Computed values

| Compound | Space group | Case | Method | Remark | Result |
|---|---|---|---|---|---|
| monoclinic InMo$_2$O$_7$F | P2/c, #13 | - | r²SCAN | - | E$_f$ -2.15 eV atom⁻¹ |
| rhombohedral Y$_2$CBr$_2$ | R-3m, #166 | - | r²SCAN+rVV10 | - | single-crystal elastic constant C11 135 GPa; single-crystal elastic constant C12 34.6 GPa; single-crystal elastic constant C13 11.0 GPa; single-crystal elastic constant C33 44.0 GPa; single-crystal elastic constant C44 10.2 GPa; single-crystal elastic constant C14 -3.0 GPa |
| tetragonal MnFe$_3$ | I4/mmm, #139 | - | r²SCAN | - | g(E$_F$) 0.43 per eV per atom |
| trigonal BaVTeO$_6$ | P-31c, #163 | - | r²SCAN | without LO-TO splitting | maximum zone-center phonon frequency (no LO-TO splitting) 719 cm^-1 |
| monoclinic Fe$_5$Co$_4$Ge | C2/m, #12 | - | r²SCAN | - | 3d-projected local density of states at the Fermi level per eV per iron atom 0.22; 3d-projected local density of states at the Fermi level per eV per cobalt atom 0.23; 4s-projected local density of states at the Fermi level per eV per germanium atom 0.038; 4p-projected local density of states at the Fermi level per eV per germanium atom 0.25 |
| YB | Cmcm | (100) surface, 8.8 Å film | r²SCAN+D3(BJ) | - | average DOS within approximately ±0.2 eV of the Fermi level 0.624 states/eV per atom |
| AgZnGa2 | P4/mmm | - | r²SCAN | - | principal EFG component V$_{zz}$ at the Ga site 0.27 ×10²¹ V/m²; η$_Q$(Ga) 0.44; Ga quadrupolar coupling magnitude 1.13 MHz; highest zero-field quadrupole resonance frequency of the Ga nuclei 0.583 MHz |
| Tm3Al2 | P42/mnm | - | r²SCAN | - | resistivity–mean free path product along the worst axis 54.5 ×10⁻¹⁶ Ω m² |
| TaP | I41md | -3.6% uniaxial strain along [001] | PET-MAD-S 1.6 (machine-learned potential) | - | softest optical mode frequency at q = 0 (negative if unstable) 136.4 cm^-1 |
| rhombohedral CaLuAgTe$_3$ | R3m, #160 | - | HSE | - | calculated smallest direct band-gap energy E$_g$,dir 2.54 eV |
| monoclinic Ba$_2$SrCaTe$_4$ | P2/m, #10 | - | r²SCAN+rVV10 | - | shear modulus 21.1 GPa; elastic modulus (E) 52.8 GPa; Poisson's ratio 0.25; density 4.90 g/cc; inverse volume compressibility 35.4 GPa; universal anisotropy index (5G_V/G$_R$ + K$_V$/K$_R$ − 6) 1.1 |
| bridgmanite (MgSiO3) | Pnma | O vacancy, site 8d at 0.2 0.55 0.7 | HSE | - | (+2/+1) charge transition level above the VBM 4.06 eV; (+2/+1) charge transition level below the CBM 3.87 eV; (+1/0) charge transition level above the VBM 4.21 eV; (+1/0) charge transition level below the CBM 3.73 eV; (0/-1) charge transition level above the VBM 6.73 eV; (0/-1) charge transition level below the CBM 1.20 eV |